Calculations on ZrNbRu2 [Fm-3m] with HISS yield a unit-cell volume of 259.0 Å³ and a number of atoms in the cell of 16.

With r2SCAN+rVV10, we obtain for LaSeCl [Pnma] a cell volume of 326.3 Å³ and a number of formula units Z of 4.

With MACE-MPA-0 (machine-learned potential), we obtain for NiPt3Pd2Au2 [Fmm2] a volume of the conventional unit cell of 503.1 Å³ and a number of formula units Z of 4.

Calculations on Mg4NiO5 [R-3m] with r2SCAN+U yield a cell volume V (hexagonal axes, 30 atoms) of 277.8 Å³ and a volume per atom of 9.260 Å³.

With r2SCAN+rVV10, we obtain for RuV2O7 [P21/c] a volume of the conventional unit cell (40 atoms) of 407.2 Å³ and a volume per atom of 10.18 Å³.

Calculations on β-indium(III) selenide [R-3m] with r2SCAN+rVV10 yield a unit cell volume (hexagonal axes) of 381.3 Å³, a number of atoms in the cell of 15 and a volume per atom of 25.42 Å³.

With PET-MAD-S 1.6 (machine-learned potential), we obtain for Sc2Pb [P63/mmc] a unit cell volume of 140.7 Å³ and a number of formula units Z of 2.

Calculations on Sr4SbI5 [C2/m] with r2SCAN+rVV10 yield a cell volume (20 atoms) of 867.6 Å³.

With r2SCAN+U, we obtain for Mg5Fe6O11 [C2] a unit cell volume (44 atoms) of 434.3 Å³.

Calculations on Na2LiGe3Se2S4 [P-1] with DFT-HSE06 yield a unit cell volume of 599.5 Å³ and a number of atoms in the cell of 24.

Calculations on Heusler Ni2HfGa with r2SCAN0 yield a cell volume V (16 atoms) of 216.3 Å³ and a volume per atom of 13.52 Å³.

With PET-OMAD-S (machine-learned potential), we obtain for SnSiGe2 [I-42d] a cell volume V of 392.5 Å³ and a number of formula units Z of 4.

With DFT-PBEsol, we obtain for Nb4CN3 [Fmm2] a cell volume V (Z = 4) of 344.7 Å³ and a volume per atom of 10.77 Å³.

Calculations on InGa3SbAs3 [Amm2] with DFT-r2SCAN yield a unit cell volume of 410.0 Å³ and a number of atoms in the cell of 16.

With DFT-r2SCAN, we obtain for HgZn2O3 [Fdd2] a conventional cell volume of 1289 Å³ and a number of atoms in the cell of 96.

Calculations on RbCs2OCl [P4/mbm] with MACE-MPA-0+D3(BJ) (machine-learned potential) yield a conventional cell volume (10 atoms) of 346.9 Å³.

With DFT-r2SCAN, we obtain for NaGa4F12 [Im-3] a conventional cell volume of 435.9 Å³ and a number of atoms in the cell of 34.

Calculations on CdFeF4 [I4/mcm] with r2SCAN+U yield a conventional cell volume (Z = 4) of 296.4 Å³.

Calculations on Hf2ZrNbO8 [Pmm2] with MACE-MPA-0 (machine-learned potential) yield a unit-cell volume (12 atoms) of 135.5 Å³.

Calculations on SiP (silicon phosphide) [P-3m1] with optB88-vdW yield a cell volume V of 84.61 Å³ and a number of atoms in the cell of 4.

Calculations on AuAlTe2 [I-42d] with r2SCAN+D4 yield a unit cell volume of 474.4 Å³ and a number of atoms in the cell of 16.

With DFT-r2SCAN, we obtain for SrMg5 [P6/mmm] a cell volume V of 167.3 Å³ and a number of formula units Z of 1.

With HSEsol, we obtain for KSbSe2 [P-1] a cell volume (16 atoms) of 481.8 Å³.

With DFT-r2SCAN, we obtain for zinc-blende boron phosphide [F-43m] a volume of the conventional unit cell (Z = 4) of 93.36 Å³ and a volume per atom of 11.67 Å³.